Y2Pd4Ga3Al (P-4m2) | r²SCAN | Y 4d partial density of states at the Fermi level per eV per Y atom 0.90 | Pd 4d partial density of states at the Fermi level per eV per Pd atom 0.26 | Ga 4s partial density of states at the Fermi level per eV per Ga atom 0.035 | Ga 4p partial density of states at the Fermi level per eV per Ga atom 0.60 | Al 3p partial density of states at the Fermi level per eV per Al atom 0.70